Task: estimate the r2SCAN meta-GGA result for Sr2Ag3Zn5 [#72].
Answer: mean Bader basin volume (Sr) 19.8 Å³, mean Bader basin volume (Ag) 25.0 Å³ and mean Bader basin volume (Zn) 19.6 Å³

Task: estimate the r2SCAN meta-GGA result for Sr5Ni2Zn5 [#12].
Answer: electrons per atom (filled shells, Ni 3d) 9.2, band centre from the Fermi level (filled shells, Ni 3d) -1.50 eV, electrons per atom (filled shells, Zn 3d) 10 and band centre from the Fermi level (filled shells, Zn 3d) -7.35 eV

Q: What does BEEF-vdW give for CrCo2Ir2ZnGa2 [#99]?
A: The density of states within about 0.2 eV of the Fermi level is 0.511 states/eV per atom, the spin polarisation near the Fermi level is 43.63 % and the largest spin moment on one atom is 2.102 μB.

Task: estimate the r2SCAN meta-GGA result for Ti4Nb3Mo4 [#12].
Answer: interband ε2 (3 eV) 20 and interband ε2 (5 eV) 14

Q: What does HSE06 hybrid DFT give for O on P's site in BaSi7P10 [P1] (site 1a at 0.54 0.17 0.91)?
A: The transition level above valence band (+1/0) is 1.35 eV and the transition level below conduction band (+1/0) is 0.03 eV.

Q: What does r2SCAN meta-GGA give for MgCdZn2As4 (010) [#4]?
A: The surface energy is 0.59 J/m2.

Task: estimate the r²SCAN+rVV10 result for TlAgHg2Cl6 [#15].
Answer: electrons per atom (filled shells, Tl 6s) 2.0, band centre from the valence band top (filled shells, Tl 6s) -3.25 eV, electrons per atom (filled shells, Tl 6p) 0.8, electrons per atom (filled shells, Ag 4d) 9.9, band centre from the valence band top (filled shells, Ag 4d) -1.69 eV and electrons per atom (filled shells, Hg 5d) 9.9

Q: What does r2SCAN meta-GGA give for HoPtSb [#216]?
A: The static dielectric constant is 19.6.

Task: estimate the r2SCAN meta-GGA result for Mg5Ag6Ga [#71].
Answer: plasma frequency 7.08 eV, rms Fermi velocity 11.8 ×10⁵ m/s, resistivity times mean free path 12.0 ×10⁻¹⁶ Ω m², lowest plasma frequency 6.80 eV, highest plasma frequency 7.30 eV and resistivity times mean free path along best axis 11.2 ×10⁻¹⁶ Ω m²

Q: What does r²SCAN+rVV10 give for NaTcBr5 [#15]?
A: The distance to the next valence band of its spin is 0.18 eV.

Q: What does r²SCAN+rVV10 give for CuHg3AlO5 [#4]?
A: The volume is 14.4 Å³/atom.

Q: What does r²SCAN shifted to the HSE06 gap give for Tl2BaCeF8 [#47]?
A: The calculated onset above band gap is 0.18 eV, the onset of direct absorption at 10 per μm is 2.44 eV, the direct absorption at 589 nm is 0.00 per μm and the efficiency of an ideal solar cell 0.5 μm thick by direct absorption is 14.4 %.